DFT-r2SCAN predicts that Zr<sub>4</sub>CoGe<sub>3</sub> [Pm] has an energy above hull (E<sub>hull</sub>) of 88 meV atom⁻¹, an atomization energy per atom of 5.62 eV/atom, a DOS at the Fermi level of 0.57 per eV per atom, a bare Sommerfeld coefficient of 10.64 mJ/(mol K²) and a mass density of 7.22 g cm⁻³. DFT-r2SCAN predicts that La<sub>2</sub>IrZn<sub>3</sub> [Cm] has an energy above hull (E<sub>hull</sub>) of 28 meV atom⁻¹, an atomization energy per atom of 3.75 eV/atom, a DOS at the Fermi level of 0.57 per eV per atom, a bare Sommerfeld coefficient of 8.10 mJ/(mol K²), a mass density of 8.59 g cm⁻³ and a formation energy with SOC of -0.507 eV/atom. DFT-r2SCAN gives CaBiO<sub>3</sub> [R-3] an energy above hull (E<sub>hull</sub>) of 74 meV atom⁻¹, an atomization energy per atom of 4.52 eV/atom, a DOS at the Fermi level of 0.14 per eV per atom, a bare Sommerfeld coefficient of 1.60 mJ/(mol K²), a mass density of 6.54 g cm⁻³ and a formation energy with SOC of -1.845 eV/atom. DFT-r2SCAN gives Rb6Au3O [R-3] an energy above hull (E<sub>hull</sub>) of 50 meV atom⁻¹, an atomization energy per atom of 2.23 eV/atom, a DOS at the Fermi level of 0.37 per eV per atom, a bare Sommerfeld coefficient of 8.6 mJ/(mol K²), a mass density of 4.42 g cm⁻³ and a formation energy with SOC of -0.438 eV/atom. DFT-r2SCAN predicts that MgIrAgIn [F-43m] has an energy above hull (E<sub>hull</sub>) of 79 meV atom⁻¹, an atomization energy per atom of 3.76 eV/atom, a DOS at the Fermi level of 0.39 per eV per atom, a bare Sommerfeld coefficient of 3.72 mJ/(mol K²), a mass density of 10.71 g cm⁻³ and a formation energy with SOC of -0.216 eV/atom. DFT-r2SCAN predicts that AcMg<sub>2</sub>Au [Cmcm] has an energy above hull (E<sub>hull</sub>) of 0.0 meV atom⁻¹, an atomization energy per atom of 3.13 eV/atom, a DOS at the Fermi level of 0.60 per eV per atom, a bare Sommerfeld coefficient of 5.64 mJ/(mol K²), a mass density of 7.46 g cm⁻³ and a formation energy with SOC of -0.553 eV/atom. DFT-r2SCAN predicts that HfZrSnN [P-6m2] has an energy above hull (E<sub>hull</sub>) of 97 meV atom⁻¹, an atomization energy per atom of 6.19 eV/atom, a DOS at the Fermi level of 0.41 per eV per atom, a bare Sommerfeld coefficient of 3.84 mJ/(mol K²), a mass density of 9.85 g cm⁻³ and a formation energy with SOC of -1.160 eV/atom. r²SCAN+rVV10 predicts that La4S3 [R-3m] has an energy above hull (E<sub>hull</sub>) of 68 meV atom⁻¹, an atomization energy per atom of 5.78 eV/atom, a DOS at the Fermi level of 0.46 per eV per atom, a bare Sommerfeld coefficient of 7.56 mJ/(mol K²) and a mass density of 5.43 g cm⁻³. DFT-r2SCAN predicts that Sr<sub>3</sub>Si<sub>5</sub> [Cmcm] has an energy above hull (E<sub>hull</sub>) of 32 meV atom⁻¹, an atomization energy per atom of 4.01 eV/atom, a DOS at the Fermi level of 0.39 per eV per atom, a bare Sommerfeld coefficient of 7.36 mJ/(mol K²) and a mass density of 3.42 g cm⁻³. DFT-r2SCAN gives MnNbPdSe<sub>4</sub> [Cm] an energy above hull (E<sub>hull</sub>) of 118 meV atom⁻¹, an atomization energy per atom of 4.12 eV/atom, a DOS at the Fermi level of 0.47 per eV per atom, a bare Sommerfeld coefficient of 7.70 mJ/(mol K²) and a mass density of 6.45 g cm⁻³. DFT-r2SCAN gives Y<sub>2</sub>Ni<sub>3</sub> [Immm] an energy above hull (E<sub>hull</sub>) of 31 meV atom⁻¹, an atomization energy per atom of 4.78 eV/atom, a DOS at the Fermi level of 0.97 per eV per atom, a bare Sommerfeld coefficient of 11.45 mJ/(mol K²) and a mass density of 6.78 g cm⁻³. DFT-r2SCAN gives TiIrGe [Ima2] an energy above hull (E<sub>hull</sub>) of 7 meV atom⁻¹, an atomization energy per atom of 6.00 eV/atom, a DOS at the Fermi level of 0.67 per eV per atom, a bare Sommerfeld coefficient of 4.71 mJ/(mol K²), a mass density of 11.47 g cm⁻³ and a formation energy with SOC of -0.758 eV/atom. DFT-r2SCAN predicts that TaVIr2 [P4/mmm] has an energy above hull (E<sub>hull</sub>) of 17 meV atom⁻¹, an atomization energy per atom of 7.36 eV/atom, a DOS at the Fermi level of 0.59 per eV per atom, a bare Sommerfeld coefficient of 5.56 mJ/(mol K²), a mass density of 17.14 g cm⁻³ and a formation energy with SOC of -0.644 eV/atom. DFT-r2SCAN gives HfAuGe<sub>2</sub> [P4/nmm] an energy above hull (E<sub>hull</sub>) of 92 meV atom⁻¹, an atomization energy per atom of 4.70 eV/atom, a DOS at the Fermi level of 0.36 per eV per atom, a bare Sommerfeld coefficient of 3.44 mJ/(mol K²), a mass density of 12.13 g cm⁻³ and a formation energy with SOC of -0.321 eV/atom. DFT-r2SCAN predicts that Ba<sub>2</sub>Zn<sub>2</sub>Si<sub>3</sub> [Cmcm] has an energy above hull (E<sub>hull</sub>) of 129 meV atom⁻¹, an atomization energy per atom of 3.32 eV/atom, a DOS at the Fermi level of 0.40 per eV per atom, a bare Sommerfeld coefficient of 6.51 mJ/(mol K²) and a mass density of 4.93 g cm⁻³. DFT-r2SCAN gives InHfS<sub>2</sub> [R-3m] an energy above hull (E<sub>hull</sub>) of 49 meV atom⁻¹, an atomization energy per atom of 4.97 eV/atom, a DOS at the Fermi level of 0.40 per eV per atom, a bare Sommerfeld coefficient of 3.72 mJ/(mol K²), a mass density of 6.04 g cm⁻³ and a formation energy with SOC of -1.301 eV/atom. DFT-r2SCAN predicts that Ba<sub>3</sub>Ga<sub>2</sub>Ge<sub>4</sub> [C2/m] has an energy above hull (E<sub>hull</sub>) of 23 meV atom⁻¹, an atomization energy per atom of 3.65 eV/atom, a DOS at the Fermi level of 0.49 per eV per atom, a bare Sommerfeld coefficient of 10.35 mJ/(mol K²) and a mass density of 5.58 g cm⁻³. DFT-r2SCAN predicts that Nb<sub>3</sub>Mn<sub>8</sub>Si [P3m1] has an energy above hull (E<sub>hull</sub>) of 150 meV atom⁻¹, an atomization energy per atom of 4.18 eV/atom, a DOS at the Fermi level of 0.75 per eV per atom, a bare Sommerfeld coefficient of 21.1 mJ/(mol K²) and a mass density of 7.49 g cm⁻³. DFT-r2SCAN gives Mg<sub>3</sub>TaPd<sub>12</sub> [P4/mmm] an energy above hull (E<sub>hull</sub>) of 19 meV atom⁻¹, an atomization energy per atom of 4.39 eV/atom, a DOS at the Fermi level of 0.82 per eV per atom, a bare Sommerfeld coefficient of 31.0 mJ/(mol K²), a mass density of 10.45 g cm⁻³ and a formation energy with SOC of -0.493 eV/atom. DFT-r2SCAN gives LaMg<sub>4</sub>Zn<sub>8</sub> [I4/mmm] an energy above hull (E<sub>hull</sub>) of 0.0 meV atom⁻¹, an atomization energy per atom of 1.97 eV/atom, a DOS at the Fermi level of 0.23 per eV per atom, a bare Sommerfeld coefficient of 7.2 mJ/(mol K²) and a mass density of 5.52 g cm⁻³. DFT-r2SCAN predicts that DyNi2Ge2 [#139] has an energy above hull (E<sub>hull</sub>) of 0.0 meV atom⁻¹, a DOS at the Fermi level of 0.61 per eV per atom, a bare Sommerfeld coefficient of 7.20 mJ/(mol K²) and a mass density of 8.93 g cm⁻³. DFT-r2SCAN gives LaMnRuSi<sub>2</sub> [I-4m2] an energy above hull (E<sub>hull</sub>) of 14 meV atom⁻¹, an atomization energy per atom of 5.33 eV/atom, a DOS at the Fermi level of 0.29 per eV per atom, a bare Sommerfeld coefficient of 3.45 mJ/(mol K²) and a mass density of 6.57 g cm⁻³. DFT-r2SCAN gives AgAu<sub>5</sub>Al<sub>4</sub> [Immm] an energy above hull (E<sub>hull</sub>) of 111 meV atom⁻¹, an atomization energy per atom of 3.67 eV/atom, a DOS at the Fermi level of 0.28 per eV per atom, a bare Sommerfeld coefficient of 6.7 mJ/(mol K²), a mass density of 11.35 g cm⁻³ and a formation energy with SOC of -0.256 eV/atom. DFT-r2SCAN predicts that ZrTi2Ni4As4 [Pm] has an energy above hull (E<sub>hull</sub>) of 14 meV atom⁻¹, an atomization energy per atom of 4.90 eV/atom, a DOS at the Fermi level of 0.21 per eV per atom, a bare Sommerfeld coefficient of 5.6 mJ/(mol K²) and a mass density of 7.25 g cm⁻³.